triclinic CuWO4 in P-1, (010) surface, on: cation by r2SCAN+U+rVV10 => CO adsorption energy at a metal or metalloid cation site -0.60 eV, H2O adsorption energy at a metal or metalloid cation site -0.98 eV, E_ads(CO) − E_ads(H2O) on a metal or metalloid ion 0.38 eV